Computed values

With PBEsol+SOC, we obtain for Pb3SSe2 (#11) (remark: doubtful: it includes the strain energy of another functional's geometry) a formation energy from the elements of -0.48 eV atom⁻¹.
Calculations on Sr2In5Sn4 (C2/m) with DFT (r2SCAN) yield a formation energy from the elements of -0.28 eV atom⁻¹.